Within r²SCAN+U, triclinic IrNi₂CuO₆ (space group P1) is found to have a Cu spin moment magnitude (with SOC) of 0.60 μB, a Ni spin moment magnitude (with SOC) of 1.55 μB, an Ir spin moment magnitude (with SOC) of 0.84 μB and a total m_s (with SOC) of 2.15 μB per formula unit.